Simulation summary

formula & space group & method & N_3d(E_F) of Ti in states/(eV·Ti atom) & N_3d(E_F) of Ni in states/(eV·Ni atom) & N_4d(E_F) of Rh in states/(eV·Rh atom) \\
\hline
Ti4Ni3Rh2 & No. 12 & r²SCAN & 1.04 & 0.44 & 0.37 \\